At the GFN1-xTB (tight binding) level, Ag2Br4Zn (P-42m) shows a unit-cell volume (7 atoms) of 224.6 Å³.

At the DFT-r2SCAN level, A15 niobium-tin shows a unit-cell volume of 149.0 Å³ and a number of formula units Z of 2.

According to r2SCAN+D4, AlGaS3 (C2/m) has a unit-cell volume of 374.4 Å³ and a number of formula units Z of 4.

At the r2SCAN+rVV10 level, AlMoO7P (P1) shows a unit-cell volume of 1155 Å³ and a number of formula units Z of 8.

According to HSEsol, cubic calcium hexafluorozirconate (Fm-3m) has a unit-cell volume (32 atoms) of 609.3 Å³ and a volume per atom of 19.04 Å³.

At the DFT-PBEsol level, Hf6NO (R-3) shows a unit-cell volume (hexagonal axes, Z = 3) of 404.6 Å³.

According to optB86b-vdW, Br6PoRb2 (I4/m) has a unit-cell volume (18 atoms) of 634.8 Å³ and a volume per atom of 35.27 Å³.

According to PET-OMat-S (machine-learned potential), ordered Sn0.2Si0.8C (I-4m2) has a unit-cell volume of 230.3 Å³, a number of atoms in the cell of 20 and a volume per atom of 11.52 Å³.

At the DFT-HSE06 level, ramsdellite-type titanium dioxide shows a unit-cell volume of 136.2 Å³ and a number of atoms in the cell of 12.

At the DFT-PBEsol level, AgSbSn2 (P4/mmm) shows a unit-cell volume of 94.79 Å³ and a number of formula units Z of 1.

At the r2SCAN+rVV10 level, C6H14N4 (C2/c) shows a unit-cell volume (Z = 4) of 778.6 Å³.

At the LAK level, N3Ta2V (R32) shows a unit-cell volume (hexagonal axes, Z = 3) of 186.8 Å³.